DFT results

Calculations on C18H17ClN2O2 (P-1) with r²SCAN+rVV10 yield a Vzz(Cl) of 34.4 ×10²¹ V/m², an EFG asymmetry parameter η at the Cl site of 0.12, a Cl quadrupolar coupling constant CQ (absolute value) of 67.9 MHz and a position of the highest-frequency peak in the chlorine NQR spectrum of 34.0 MHz.
With r²SCAN+U+rVV10, we obtain for monoclinic Ge2VI6 (C2/m) a Vzz(Ge) of 0.59 ×10²¹ V/m², an EFG asymmetry parameter η at the Ge site of 0.23, a Ge quadrupolar coupling constant CQ (absolute value) of 2.81 MHz, a position of the highest-frequency peak in the germanium NQR spectrum of 0.466 MHz, a Vzz(V) of 0.35 ×10²¹ V/m² and an EFG asymmetry parameter η at the V site of 0.58.
Calculations on Y2Ga3Si (Pmm2) with DFT-r2SCAN yield a Vzz(Si) of -1.51 ×10²¹ V/m² and an EFG asymmetry parameter η at the Si site of 0.54.
Calculations on tetragonal Ba2SrAg3O6 (P4/mmm) with DFT-r2SCAN yield a Vzz(Ba) of 10.2 ×10²¹ V/m², an EFG asymmetry parameter η at the Ba site of 0.00, a Ba quadrupolar coupling constant CQ (absolute value) of 58.3 MHz, a position of the highest-frequency peak in the barium NQR spectrum of 29.2 MHz, a Vzz(Sr) of -3.69 ×10²¹ V/m² and an EFG asymmetry parameter η at the Sr site of 0.00.